r2SCAN run on Nb2RhTe4 [C2/m] finished: E_hull = 60 meV per atom, E_coh = 4.40 eV atom⁻¹, electronic DOS g(EF) = 0.45 per eV per atom, unrenormalised electronic heat capacity coefficient = 7.42 mJ/(mol K²), theoretical density = 8.13 g/cm3, heat of formation with spin-orbit effects included = -0.478 eV atom⁻¹